PET-OMAD-S (machine-learned potential) predicts that Na7LiO4 (No. 215) has a highest zone-centre vibration of the computed cell of 373.9 cm⁻¹.
DFT-PBEsol gives Na4I3Cl (No. 221) (remark: doubtful) a highest zone-centre vibration of the computed cell of 155.3 cm⁻¹.